First-principles data

According to DFT-HSE06, a copper-on-tantalum antisite in AgCu$_{2}$TaSe$_{4}$ (No. 111) (remark: further charges may be stable) has an acceptor ionization energy (−1/0) of 0.54 eV, a trap depth E$_{c}$ − E$_{t}$ (−1/0) of 1.77 eV, a trap level E$_{t}$ − E$_{v}$ (−2/−1) of 1.62 eV, a trap depth E$_{c}$ − E$_{t}$ (−2/−1) of 0.70 eV, a trap level E$_{t}$ − E$_{v}$ (−3/−2) of 2.26 eV and a trap depth E$_{c}$ − E$_{t}$ (−3/−2) of 0.05 eV. At the r2SCAN+SOC level, SrIr2Ge2 (I4/mmm) (remark: The undoped crystal's own electrons and holes change the coefficient by 10 μV/K or more up to 10²¹ per cm³ at 300 K, up to 10²¹ at 600 K and up to 10²¹ at 900 K, and the second set's often at heavier doping and lower temperature too. Those values, of which some even have their sign reversed, hang on the overlap, and on giving electrons and holes the same relaxation time. HSE06 gives these bands no gap) shows an intrinsic thermopower at 300 K with a scattering rate proportional to the density of states of 1 uV/K, an intrinsic thermopower at 600 K with a scattering rate proportional to the density of states of 1 uV/K and an intrinsic thermopower at 900 K with a scattering rate proportional to the density of states of 1 uV/K. According to DFT-r2SCAN, the (001) surface of MgPdSi (P21/c) (ending in Pd over Mg) has a mean tensile surface stress (τ$_{11}$ + τ$_{22}$)/2 of 1.3 N/m. According to r2SCAN+rVV10, B5H9 (I4mm) has an E above hull of 33 meV atom⁻¹, a cohesive energy of 3.80 eV/atom and a calculated density of 0.82 g/cm3. In the lab, it shows a density of 0.76 g/cm³ (tetragonal, single crystal).